crystal, symmetry, method, remark, ΔHf [eV/atom]
Hg3 Mn3 Se4 Te2, No. 156, r2SCAN+rVV10, not the ground state, -0.4
LaGa3Al, I4mm, r²SCAN, -, -0.5
Fe1 Mo1 Ti2, No. 51, r²SCAN, -, -0.1
Ag1 Na4 O6 Te1, No. 15, r²SCAN, -, -1.5